First-principles data

* B2O3 [P21/m]: r2SCAN+rVV10 unit cell volume 221.0 Å³, number of formula units Z 4
* SnGeO4 [P-421m, tetragonal]: SevenNet-l3i5+D3(BJ) (machine-learned potential) volume of the conventional unit cell 131.6 Å³, number of formula units Z 2
* Ga2TeSe [R3m, rhombohedral]: SevenNet-0+D3(BJ) (machine-learned potential) unit cell volume (hexagonal axes, 12 atoms) 322.3 Å³
* CsTmW2O8 [P-3m1, trigonal]: HSE cell volume 261.1 Å³, number of formula units Z 1
* Ba2FeTaO6 [P4/mmm, tetragonal]: GGA-PBE (remark: not the ground state) unit cell volume 137.6 Å³, number of atoms in the cell 10, volume per atom 13.76 Å³
* Na3LiS4 [P3m1, trigonal]: PET-OMat-S (machine-learned potential) conventional cell volume (16 atoms) 339.3 Å³
* Na3ScV2O8 [P-3, trigonal]: r²SCAN unit cell volume 184.7 Å³, number of atoms in the cell 14
* Cs2RbCl3 [P-3m1, trigonal]: LDA unit cell volume (6 atoms) 216.6 Å³
* antiperovskite La3InN: AM05 volume of the conventional unit cell (5 atoms) 132.7 Å³
* HgS [P63mc]: Stillinger-Weber (force field) unit cell volume 402.1 Å³, number of atoms in the cell 16, volume per atom 25.13 Å³
* NbFe2B4 [Immm, orthorhombic]: r²SCAN unit-cell volume 121.5 Å³, number of formula units Z 2
* CoCO3 [R-3c]: rVV10 unit-cell volume (hexagonal axes, Z = 6) 285.0 Å³, volume per atom 9.500 Å³